{"compound": "DyRu2P2", "space_group": "I4/mmm", "method": "r²SCAN", "remark": "metallic, and in good metals electrons carry most of the heat", "K/μ": 1.63, "longitudinal sound velocity vL [km s⁻¹]": 5.94, "shear sound velocity [km s⁻¹]": 3.45, "average sound velocity [km s⁻¹]": 3.83, "Debye temperature θD [K]": 458, "glass limit of κ_lat [W m⁻¹ K⁻¹]": 1.2}
{"compound": "NbMo6S8", "space_group": "R-3", "method": "r²SCAN", "formation energy per atom [eV/atom]": -0.77}
{"compound": "Mg4In5Sn2", "space_group": "P2/m", "method": "r²SCAN", "wavelength of the reflectance dip [nm]": 450, "reflectance R(λ_dip) [%]": 76}
{"compound": "MgRh2Ga2", "space_group": "P4/mbm", "method": "r²SCAN", "main component Vzz of the EFG tensor at Mg [×10²¹ V/m²]": 3.06, "EFG asymmetry parameter η at the Mg site": 0.00, "Mg NQCC (absolute value) [MHz]": 14.7, "maximum magnesium nuclear quadrupole resonance (NQR) frequency [MHz]": 4.41, "main component Vzz of the EFG tensor at Rh [×10²¹ V/m²]": -4.26, "EFG asymmetry parameter η at the Rh site": 0.87}
{"compound": "LaAl(PO4)2", "space_group": "P-3", "method": "r²SCAN", "modulus of rigidity [GPa]": 66.8, "Young's modulus [GPa]": 155, "Poisson's ratio": 0.16, "volumetric mass density [g cm⁻³]": 4.25, "bulk modulus of elasticity [GPa]": 70.9, "universal anisotropic index": 0.60}
{"compound": "LaTiPt2Al", "space_group": "I-4m2", "method": "r²SCAN", "CIELAB lightness L*": 78, "CIELAB a*": 1, "b* value": 0.00, "chroma C*": 1}
{"compound": "Sn2PbSi", "space_group": "P-6m2", "method": "r²SCAN", "volume per atom [Å³ per atom]": 32.5}
{"compound": "Al2O3", "system": "Mo migration by the interstitial mechanism, θ-phase, charge +2, unpaired electrons: 2", "method": "RPA+ on HSE06's orbitals", "remark": "this method missed its lab check", "Em along [0 1 0] [eV]": 0.92}
{"compound": "La2V2N5", "space_group": "C2/m", "method": "r²SCAN", "electronic DOS at the Fermi energy [per eV per atom]": 0.31}
{"compound": "ZnGa2Al", "space_group": "P4/mmm", "method": "r²SCAN", "electron occupation of the 3p subshell per aluminum atom": 2.1, "Al 3p-band center vs. EF (occupied states) [eV]": -4.91}
{"compound": "CeCuOS", "space_group": "P4/nmm", "method": "r²SCAN", "opposite-spin valence band edge below the VBM [eV]": 1.31, "E_CBM(opposite spin) − E_CBM [eV]": 0.39}
{"compound": "In2AsP", "space_group": "P-4m2", "system": "arsenic-site carbon (C_{As}), in the growth that favours it most", "method": "r2SCAN+rVV10 with HSE06 band edges", "defect formation energy at the valence band maximum (q = 0) [eV]": 2.94, "defect formation energy at the valence band maximum (q = -1) [eV]": 2.96}
{"compound": "GaBP2", "space_group": "P3m1", "system": "+3% biaxial strain in the (0001) plane", "method": "PBEsol", "lowest zone-centre optic mode frequency (negative when imaginary) [cm^-1]": 68.49}
{"compound": "monoclinic NaSbS2", "system": "antisite antimony on the sodium sublattice (Sb_{Na}), in the growth that favours it most", "method": "r2SCAN with HSE06 band edges", "remark": "further charges may be stable", "defect formation energy at the valence band maximum (q = +2) [eV]": -0.63, "defect formation energy at the valence band maximum (q = +1) [eV]": 0.85, "defect formation energy at the valence band maximum (q = 0) [eV]": 2.40}
{"compound": "Mn2S3", "space_group": "R-3", "method": "r²SCAN", "mean net atomic charge of Mn from Bader analysis [e]": 1.32, "mean net atomic charge of S from Bader analysis [e]": -0.88}
{"compound": "Fe14GaSi", "space_group": "P4/mmm", "method": "r²SCAN", "N_3d(EF) of Fe in states/(eV·Fe atom)": 0.44, "N_4s(EF) of Ga in states/(eV·Ga atom)": 0.074, "N_4p(EF) of Ga in states/(eV·Ga atom)": 0.18, "N_3p(EF) of Si in states/(eV·Si atom)": 0.31}
{"compound": "MoP2", "space_group": "C2/m", "method": "PBEsol", "lowest zone-centre optic mode frequency (negative when imaginary) [cm^-1]": 186.1, "EPC constant λ": 0.287, "mean free path le of conduction electrons at 300 K [nm]": 7.642}
{"compound": "wurtzite ZnSe", "space_group": "P6_3mc", "system": "antisite zinc on the selenium sublattice (Zn_{Se})", "method": "r2SCAN with HSE06 band edges", "emission bandwidth at 300 K for hole capture by a center of charge +1 [eV]": 0.39}
{"compound": "ZB InP", "system": "phosphorus-site carbon paired with indium-site cadmium (C_{P}–Cd_{In})", "method": "r²SCAN", "remark": "C_P–Cd_In(+2) can rearrange into a lower defect; the host may rearrange around C_P–Cd_In(+2); C_P–Cd_In can rearrange into a lower defect", "metastable transition level ε(2+/1+) measured from the VBM [eV]": -0.02}
{"compound": "Rb3Bi3ZrS8", "space_group": "R-3m", "method": "r2SCAN + SOC", "Eg (r2SCAN+SOC) [eV]": 1.57}
{"compound": "IrPTe", "space_group": "P2_13", "system": "Ir-193 Mossbauer data", "method": "r²SCAN", "Ir Mössbauer shift δ (w.r.t. Ir metal) [mm/s]": -0.19}
{"compound": "DyAl3(BO3)4", "space_group": "R32", "method": "r²SCAN", "mean net atomic charge of Dy from Bader analysis [e]": 2.28, "mean net atomic charge of Al from Bader analysis [e]": 2.61, "mean net atomic charge of B from Bader analysis [e]": 2.43, "mean net atomic charge of O from Bader analysis [e]": -1.65}
{"compound": "La4BiTe2S", "space_group": "P2/m", "method": "r2SCAN+rVV10", "volume per atom [Å³ per atom]": 32.3}
{"compound": "Ag2ZnSiS4", "space_group": "Pc", "system": "Al on Zn's site", "method": "DD-RSH-CAM", "transition level ε(1+/1-) measured from the VBM [eV]": 3.25, "transition level ε(1+/1-) measured down from the CBM [eV]": 0.29}
{"compound": "Ca2CuO3", "space_group": "Immm", "method": "LDA", "remark": "in its own antiferromagnetic order", "total magnetic moment per atom [μB per atom]": 0.00}
{"compound": "CaMn(CO3)2", "space_group": "R-3", "system": "(01-12) surface, ending in half a plane of O over half a plane of C2O2, half a plane of O and CaMn", "method": "r2SCAN+U", "out-of-plane displacement of outer oxygen atoms (positive away from the slab centre) [angstrom]": -1.76}
{"compound": "C6H5BrN2", "space_group": "P-1", "system": "at 4 GPa", "method": "HISS+SOC", "remark": "doubtful", "average electron effective mass [m_0]": 1.60}
{"compound": "Ag16PtIn15Te24Se8", "space_group": "P1", "method": "r2SCAN+rVV10", "largest site-resolved magnetic moment [Bohr magnetons]": 0.69, "spontaneous magnetization [T]": 0.00, "lowest energy among non-FM spin configurations, referenced to FM [meV per magnetic atom]": -29}
{"compound": "K2PbO3", "space_group": "P6_3/mcm", "method": "r²SCAN", "298 K rms displacement ⟨u_c²⟩^(1/2) of potassium atoms [angstrom]": 0.112, "square root of the mean-square displacement (MSD) of K along an axis normal to c at 298 K [angstrom]": 0.110, "298 K rms displacement ⟨u_c²⟩^(1/2) of lead atoms [angstrom]": 0.087, "square root of the mean-square displacement (MSD) of Pb along an axis normal to c at 298 K [angstrom]": 0.071, "298 K rms displacement ⟨u_c²⟩^(1/2) of oxygen atoms [angstrom]": 0.095, "square root of the mean-square displacement (MSD) of O along an axis normal to c at 298 K [angstrom]": 0.094}
{"compound": "BaCaAg2Sb2(0001)", "space_group": "P-3m1", "system": "outermost layer half a layer of Ba, subsurface Sb", "method": "r2SCAN+rVV10", "specific surface energy [J m⁻²]": 0.89}
{"compound": "TaV4Sb4", "space_group": "I4/m", "method": "r²SCAN", "electron occupation of the 5p subshell per antimony atom": 3.5, "Sb 5p-band center vs. EF (occupied states) [eV]": -3.27}
{"compound": "La2Pd3Zn", "space_group": "Fmmm", "method": "r²SCAN", "mean net atomic charge of La from Bader analysis [e]": 1.56, "mean net atomic charge of Pd from Bader analysis [e]": -0.99, "mean net atomic charge of Zn from Bader analysis [e]": -0.14}